Computed values

Task: estimate the HSE06 with spin–orbit coupling result for the interface of SiGe (Ge content 75%) with SiSn (Sn content 12.5%), strained to Si0.25Ge0.75 (001).
Answer: barrier height for electrons going from Si0.25Ge0.75 to Si0.875Sn0.125 -0.407 eV and calculated band gap of Si0.25Ge0.75 0.925 eV